{"formula": "CaY2HfSe6", "sg": "Fdd2", "xc": "DFT-r2SCAN", "heat of formation [eV per atom]": -1.98}